We ran r2SCAN on rhombohedral C2NbTa [R-3m, rhombohedral] and found that its unit cell volume (hexagonal axes) is 134.2 Å³ and its number of formula units Z is 3.
We ran PBEsol on Zn3BN3 [P4/mmm] and found that its unit cell volume is 72.01 Å³, its number of formula units Z is 1 and its volume per atom is 10.29 Å³.
We ran EAM (force field) on tetragonal Ni6PtW [P4/mmm, tetragonal] and found that its unit cell volume (8 atoms) is 92.40 Å³.
When Pb2CdTeO6 [Fm-3m] is calculated with mBEEF, the unit cell volume is 571.1 Å³, the number of atoms in the cell is 40 and the volume per atom is 14.28 Å³.
We ran r2SCAN+rVV10 on tetragonal Be12Mn [I4/mmm, tetragonal] and found that its cell volume V (26 atoms) is 213.7 Å³.
When cubic OSc3Tl [Pm-3m, cubic] is calculated with r2SCAN, the unit cell volume is 87.72 Å³ and the number of formula units Z is 1.
We ran r2SCAN on tetragonal AgCa8Zn3 [P422, tetragonal] and found that its conventional cell volume is 372.1 Å³, its number of atoms in the cell is 12 and its volume per atom is 31.01 Å³.
When Nb3Sn [Pm-3m] is calculated with SCAN, the cell volume V (4 atoms) is 75.22 Å³ and the volume per atom is 18.80 Å³.
We ran r2SCAN on monoclinic B4Fe3Mo [Cm, monoclinic] and found that its cell volume V (Z = 4) is 284.9 Å³.
When MgGeP2 [Pna21] is calculated with r2SCAN+rVV10, the unit cell volume is 351.5 Å³, the number of atoms in the cell is 16 and the volume per atom is 21.97 Å³.
We ran PET-OMAD-S (machine-learned potential) on tetragonal GaN5Sc4 [I4/mmm, tetragonal] and found that its unit cell volume (20 atoms) is 217.0 Å³.
When hexagonal BrCd [P6_3/mmc, hexagonal] is calculated with HSE06+D3, the volume of the conventional unit cell (8 atoms) is 238.6 Å³ and the volume per atom is 29.82 Å³.
When orthorhombic BNiSi2Ti5 [Amm2, orthorhombic] is calculated with LDA, the unit-cell volume (18 atoms) is 235.7 Å³.
When hexagonal Al5N6TlZr12 [P-62m, hexagonal] is calculated with PBEsol, the unit-cell volume is 390.8 Å³ and the number of atoms in the cell is 24.
We ran PBEsol on hexagonal Li2NbO2Pt [P-6m2, hexagonal] and found that its unit cell volume (6 atoms) is 65.70 Å³.
When monoclinic Bi3Cr3Fe2O16Pb4 [Cm, monoclinic] is calculated with r2SCAN+U, the unit-cell volume (56 atoms) is 840.6 Å³ and the volume per atom is 15.01 Å³.
When Ga3NAs2 [I-4m2] is calculated with PBE, the volume of the unit cell (Z = 2) is 230.0 Å³ and the volume per atom is 19.17 Å³.
We ran r2SCAN on AgTiVO5 [Pmn21] and found that its unit cell volume is 202.1 Å³ and its number of atoms in the cell is 16.
When orthorhombic Bi4O4Te3 [Amm2, orthorhombic] is calculated with PBEsol, the cell volume is 476.4 Å³ and the number of formula units Z is 2.
We ran vdW-DF2 on Ca2HfZrP4 [P2/m] and found that its conventional cell volume is 178.3 Å³ and its number of formula units Z is 1.
When tetragonal Ge2HfPt2Zr [P-4m2, tetragonal] is calculated with PET-OMat-S (machine-learned potential), the volume of the conventional unit cell (6 atoms) is 118.6 Å³ and the volume per atom is 19.76 Å³.
We ran r2SCAN on W2RuPt [Pmm2] and found that its unit cell volume (Z = 1) is 60.08 Å³ and its volume per atom is 15.02 Å³.
When orthorhombic PtRu3 [Pmm2, orthorhombic] is calculated with PET-OMAD-S (machine-learned potential), the volume of the conventional unit cell is 54.82 Å³ and the number of formula units Z is 1.
We ran PET-MAD-S 1.6 (machine-learned potential) on monoclinic Si2TiW [Pm, monoclinic] (remark: doubtful: it relaxed to a cell whose proportions differ from the given one's by over 8%) and found that its unit cell volume is 229.1 Å³, its number of formula units Z is 4 and its volume per atom is 14.32 Å³.
When orthorhombic K3Se4V [Pnma, orthorhombic] is calculated with r2SCAN+rVV10, the cell volume (32 atoms) is 963.2 Å³.
We ran PBEsol on tetragonal Li2S4SiZn [I-4, tetragonal] and found that its unit-cell volume (16 atoms) is 304.7 Å³.
We ran HSE06 on tetragonal CsNbTe4Tl2 [I-42m, tetragonal] and found that its volume of the conventional unit cell (Z = 2) is 660.2 Å³ and its volume per atom is 41.26 Å³.
We ran MS2 on rhombohedral CGe4Si4Sn [R3m, rhombohedral] and found that its unit-cell volume (hexagonal axes, Z = 3) is 611.1 Å³ and its volume per atom is 20.37 Å³.
We ran r2SCAN+rVV10 on K2NpPuTe4 [P2/m] and found that its conventional cell volume (Z = 1) is 297.4 Å³.
We ran PBEsol on MoAs2 [Cmc21] and found that its cell volume (Z = 4) is 199.8 Å³ and its volume per atom is 16.65 Å³.
When TiWN [P4/nmm] is calculated with PET-MAD-S 1.6 (machine-learned potential), the unit cell volume is 71.76 Å³, the number of formula units Z is 2 and the volume per atom is 11.96 Å³.
We ran PBEsol on monoclinic AlGa3In2N6 [Cm, monoclinic] and found that its unit cell volume is 298.6 Å³, its number of formula units Z is 2 and its volume per atom is 12.44 Å³.